## delafossite YCuO2 [R-3m], carbon substituting for oxygen
r2SCAN with HSE06 band edges results
transition level above valence band (+4/+3): 0.29 eV
transition level below conduction band (+4/+3): 3.63 eV
transition level above valence band (0/-1): 2.19 eV
transition level below conduction band (0/-1): 1.72 eV
transition level above valence band (-1/-2): 2.88 eV
transition level below conduction band (-1/-2): 1.03 eV

## MgZnSeS [P3m1], S vacancy
r2SCAN with HSE06 band edges results
remark: further charges may be stable
transition level above valence band (+2/0): 2.04 eV
transition level below conduction band (+2/0): 0.82 eV

## zinc-blende SiC, tungsten substituting for silicon
DD-RSH-CAM results
transition level above valence band (+2/+1): 1.16 eV
transition level below conduction band (+2/+1): 1.30 eV
transition level above valence band (+1/0): 1.78 eV
transition level below conduction band (+1/0): 0.68 eV
observed: SiC (4H, P63mc): defect level below the conduction band 1.45 eV (for W, deep donor (+/0), approximate optical photoionization threshold, photo-induced absorption threshold)

## YInF6 [Fm-3m], tin substituting for indium
r2SCAN with HSE06 band edges results
transition level above valence band (+1/-1): 6.23 eV
transition level below conduction band (+1/-1): 2.06 eV

## NbOF3 [Cmcm], sulfur substituting for fluorine, 8g (0.22, 0.29, 0.25)
r2SCAN+rVV10 with HSE06 band edges results
remark: further charges may be stable
transition level above valence band (+3/+2): 3.03 eV
transition level below conduction band (+3/+2): 1.01 eV
transition level above valence band (+2/0): 3.12 eV
transition level below conduction band (+2/0): 0.92 eV
transition level above valence band (0/-1): 3.19 eV
transition level below conduction band (0/-1): 0.86 eV

## CdSbP [C2], silicon substituting for phosphorus
DFT-HSE06 results
transition level above valence band (0/-1): 0.00 eV
transition level below conduction band (0/-1): 0.71 eV

## La2O2Te [I4/mmm], zirconium substituting for lanthanum
r2SCAN with HSE06 band edges results
transition level above valence band (+1/0): 1.82 eV
transition level below conduction band (+1/0): 0.95 eV
transition level above valence band (0/-1): 2.74 eV
transition level below conduction band (0/-1): 0.04 eV

## Cd2Si2AsP3 [C2], lithium substituting for cadmium
r2SCAN with HSE06 band edges results
transition level above valence band (0/-1): 0.03 eV
transition level below conduction band (0/-1): 1.88 eV

## NaPbB5O9 [P21/c], lead-on-sodium antisite defect
r2SCAN with HSE06 band edges results
remark: further charges may be stable
transition level above valence band (+1/0): 4.54 eV
transition level below conduction band (+1/0): 1.40 eV
transition level above valence band (0/-1): 5.07 eV
transition level below conduction band (0/-1): 0.88 eV

## BeCdGe2P4 [I-4], lithium substituting for beryllium
r2SCAN with HSE06 band edges results
transition level above valence band (0/-1): 0.04 eV
transition level below conduction band (0/-1): 1.68 eV

## Na2AuSb [Cmcm], missing antimony atom
r2SCAN+rVV10 with HSE06 band edges results
transition level above valence band (+1/0): 0.66 eV
transition level below conduction band (+1/0): 0.01 eV

## beta-GeSe2 [P21/c], Se on Ge's site, site 4e at 0.16 0.5 0.3
DD-RSH-CAM results
transition level above valence band (+2/0): 1.05 eV
transition level below conduction band (+2/0): 2.20 eV
transition level above valence band (0/-1): 2.31 eV
transition level below conduction band (0/-1): 0.94 eV
transition level above valence band (-1/-2): 2.37 eV
transition level below conduction band (-1/-2): 0.88 eV